First-principles data

We ran r²SCAN+rVV10 on K₂Pt₂Te [Fmmm] and found that its unit cell volume is 555.2 Å³, its number of formula units Z is 4 and its volume per atom is 27.76 Å³.
When SrLaAgIn [F-43m] is calculated with PBEsol, the cell volume is 464.6 Å³ and the number of formula units Z is 4.
We ran rigid-ion Morse (force field) on Ruddlesden-Popper dibarium stannate and found that its volume of the unit cell (14 atoms) is 229.1 Å³ and its volume per atom is 16.36 Å³.
We ran PBEsol on CoPtNi4 [Cmmm] and found that its unit-cell volume is 135.3 Å³ and its number of atoms in the cell is 12.
We ran r2SCAN on Ca₂HfO₄ [P-62m] and found that its unit cell volume (21 atoms) is 268.2 Å³.
When Ag₁₆Mg₈ScGa₇F₅₆ [C2/m] is calculated with r2SCAN, the volume of the unit cell (Z = 2) is 2288 Å³.
When YNiPb3 [Cmmm] is calculated with LAK, the cell volume V (20 atoms) is 557.1 Å³.
We ran PBEsol on monoclinic zirconium(IV) oxide and found that its unit-cell volume (12 atoms) is 139.5 Å³.